Simulation summary

- Sr2TeF2 [I4/mmm], holes: HSE06 with spin–orbit coupling Seebeck coefficient at 300 K (doping 1e+18 per cm³) 670 μV/K, Seebeck coefficient at 300 K (doping 1e+19 per cm³) 472 μV/K, Seebeck coefficient at 300 K (doping 1e+20 per cm³) 274 μV/K, Seebeck coefficient at 300 K (doping 1e+21 per cm³) 93 μV/K
- CuGaOS [P21/c], electrons: r²SCAN with spin–orbit coupling (remark: The undoped crystal's own electrons and holes change the coefficient by 10 μV/K or more up to 10¹⁸ per cm³ at 600 K and up to 10¹⁹ at 900 K, and the second set's often at heavier doping and lower temperature too. Those values hang on the gap, and on giving electrons and holes the same relaxation time. r2SCAN usually makes a gap too narrow. HSE06 gives these bands a gap of 1.33 eV) Seebeck coefficient at 300 K (doping 1e+18 per cm³) -275 μV/K, Seebeck coefficient at 300 K (doping 1e+19 per cm³) -111 μV/K, Seebeck coefficient at 300 K (doping 1e+20 per cm³) -33 μV/K
- AgSc(CO3)2 [C2/c], holes: HSE06 with spin–orbit coupling (remark: The holes are so heavy that they may hop rather than move in bands, which the calculation assumes) Seebeck coefficient at 300 K (doping 1e+18 per cm³) 781 μV/K, Seebeck coefficient at 300 K (doping 1e+19 per cm³) 583 μV/K, Seebeck coefficient at 300 K (doping 1e+20 per cm³) 384 μV/K, Seebeck coefficient at 300 K (doping 1e+21 per cm³) 186 μV/K
- C4H6AgN3O3S [No. 2], mobile holes (h⁺): r²SCAN with spin–orbit coupling (remark: The holes are so heavy that they may hop rather than move in bands, which the calculation assumes) Seebeck coefficient at 300 K (doping 1e+18 per cm³) 764 μV/K, Seebeck coefficient at 300 K (doping 1e+19 per cm³) 566 μV/K, Seebeck coefficient at 300 K (doping 1e+20 per cm³) 367 μV/K, Seebeck coefficient at 300 K (doping 1e+21 per cm³) 169 μV/K
- RbSr(CO3)F [P-6m2], holes: r²SCAN with spin–orbit coupling Seebeck coefficient at 300 K (doping 1e+18 per cm³) 664 μV/K, Seebeck coefficient at 300 K (doping 1e+19 per cm³) 466 μV/K, Seebeck coefficient at 300 K (doping 1e+20 per cm³) 267 μV/K, Seebeck coefficient at 300 K (doping 1e+21 per cm³) 81 μV/K
- Cu1 Rb2 S4 Ta1 [No. 70], mobile holes (h⁺): r²SCAN with spin–orbit coupling Seebeck coefficient at 300 K (doping 1e+18 per cm³) 722 μV/K, Seebeck coefficient at 300 K (doping 1e+19 per cm³) 523 μV/K, Seebeck coefficient at 300 K (doping 1e+20 per cm³) 326 μV/K, Seebeck coefficient at 300 K (doping 1e+21 per cm³) 135 μV/K
- P-AuBr, electron carriers: HSE06 with spin–orbit coupling Seebeck coefficient at 300 K (doping 1e+18 per cm³) -466 μV/K, Seebeck coefficient at 300 K (doping 1e+19 per cm³) -274 μV/K, Seebeck coefficient at 300 K (doping 1e+20 per cm³) -132 μV/K, Seebeck coefficient at 300 K (doping 1e+21 per cm³) -72 μV/K
- perovskite HgTiO3 [No. 167], mobile holes (h⁺): r²SCAN with spin–orbit coupling Seebeck coefficient at 300 K (doping 1e+18 per cm³) 639 μV/K, Seebeck coefficient at 300 K (doping 1e+19 per cm³) 442 μV/K, Seebeck coefficient at 300 K (doping 1e+20 per cm³) 248 μV/K, Seebeck coefficient at 300 K (doping 1e+21 per cm³) 97 μV/K